First-principles data

r2SCAN run on Hf₃Sn (I4/mmm, #139) finished: 5d-projected local density of states at the Fermi level per eV per hafnium atom = 0.63, 5s-projected local density of states at the Fermi level per eV per tin atom = 0.009, 5p-projected local density of states at the Fermi level per eV per tin atom = 0.16
r2SCAN run on Ta7Cu10Ga34 (Cmmm) finished: 5d-projected local density of states at the Fermi level per eV per tantalum atom = 0.45, 3d-projected local density of states at the Fermi level per eV per copper atom = 0.067, 4s-projected local density of states at the Fermi level per eV per gallium atom = 0.026, 4p-projected local density of states at the Fermi level per eV per gallium atom = 0.18
r2SCAN run on NiS₈Zr₄ (C2/m, #12) finished: 3d-projected local density of states at the Fermi level per eV per nickel atom = 1.12, 4d-projected local density of states at the Fermi level per eV per zirconium atom = 0.50, 3p-projected local density of states at the Fermi level per eV per sulfur atom = 0.079
r2SCAN run on YZn₁₂ (I4/mmm, #139) finished: 4d-projected local density of states at the Fermi level per eV per yttrium atom = 0.52, 3d-projected local density of states at the Fermi level per eV per zinc atom = 0.005
r2SCAN run on V5Mo7 (C2/m) finished: 3d-projected local density of states at the Fermi level per eV per vanadium atom = 0.62, 4d-projected local density of states at the Fermi level per eV per molybdenum atom = 0.35
r2SCAN run on Ga₂HfNi₄Sc (P6̄m2, #187) finished: 3d-projected local density of states at the Fermi level per eV per scandium atom = 0.65, 5d-projected local density of states at the Fermi level per eV per hafnium atom = 0.74, 3d-projected local density of states at the Fermi level per eV per nickel atom = 0.42, 4s-projected local density of states at the Fermi level per eV per gallium atom = 0.025, 4p-projected local density of states at the Fermi level per eV per gallium atom = 0.67
r2SCAN run on CaMg₃Sr₂ (P4/mmm, #123) finished: 4d-projected local density of states at the Fermi level per eV per strontium atom = 1.05, 3d-projected local density of states at the Fermi level per eV per calcium atom = 0.85
r2SCAN run on Cu₂Pd₃V (P4/mmm, #123) finished: 3d-projected local density of states at the Fermi level per eV per vanadium atom = 1.49, 4d-projected local density of states at the Fermi level per eV per palladium atom = 0.43, 3d-projected local density of states at the Fermi level per eV per copper atom = 0.19
r2SCAN+rVV10 run on LaSn2Sb2 (Cmcm) finished: 5d-projected local density of states at the Fermi level per eV per lanthanum atom = 0.24, 4f-projected local density of states at the Fermi level per eV per lanthanum atom = 0.058, 5s-projected local density of states at the Fermi level per eV per tin atom = 0.087, 5p-projected local density of states at the Fermi level per eV per tin atom = 0.28, 5s-projected local density of states at the Fermi level per eV per antimony atom = 0.021, 5p-projected local density of states at the Fermi level per eV per antimony atom = 0.24
r2SCAN run on FeLa₆Rh₂ (P2₁/c, #14) finished: 5d-projected local density of states at the Fermi level per eV per lanthanum atom = 0.83, 4f-projected local density of states at the Fermi level per eV per lanthanum atom = 0.076, 3d-projected local density of states at the Fermi level per eV per iron atom = 0.46, 4d-projected local density of states at the Fermi level per eV per rhodium atom = 0.17
r2SCAN run on Ru₅V₃ (Cmmm, #65) finished: 3d-projected local density of states at the Fermi level per eV per vanadium atom = 0.52, 4d-projected local density of states at the Fermi level per eV per ruthenium atom = 0.58
r2SCAN run on AuPd₇Se₂ (I4/mmm, #139) finished: 4d-projected local density of states at the Fermi level per eV per palladium atom = 0.67, 5d-projected local density of states at the Fermi level per eV per gold atom = 0.23, 4p-projected local density of states at the Fermi level per eV per selenium atom = 0.83
r2SCAN+rVV10 run on La6SiP2S3 (C2/m) finished: 5d-projected local density of states at the Fermi level per eV per lanthanum atom = 0.46, 4f-projected local density of states at the Fermi level per eV per lanthanum atom = 0.070, 3p-projected local density of states at the Fermi level per eV per silicon atom = 0.18, 3p-projected local density of states at the Fermi level per eV per phosphorus atom = 0.063, 3p-projected local density of states at the Fermi level per eV per sulfur atom = 0.050
r2SCAN run on CoFe₅Ga₂ (Pbam, #55) finished: 3d-projected local density of states at the Fermi level per eV per iron atom = 0.36, 3d-projected local density of states at the Fermi level per eV per cobalt atom = 0.34, 4s-projected local density of states at the Fermi level per eV per gallium atom = 0.017, 4p-projected local density of states at the Fermi level per eV per gallium atom = 0.26
r2SCAN run on AlScTiZn (I4̄m2, #119) finished: 3d-projected local density of states at the Fermi level per eV per scandium atom = 0.46, 3d-projected local density of states at the Fermi level per eV per titanium atom = 0.62, 3d-projected local density of states at the Fermi level per eV per zinc atom = 0.009, 3p-projected local density of states at the Fermi level per eV per aluminum atom = 0.18
r2SCAN run on GaPt₄Zn₇ (P1̄, #2) finished: 5d-projected local density of states at the Fermi level per eV per platinum atom = 0.20, 3d-projected local density of states at the Fermi level per eV per zinc atom = 0.008, 4s-projected local density of states at the Fermi level per eV per gallium atom = 0.052, 4p-projected local density of states at the Fermi level per eV per gallium atom = 0.42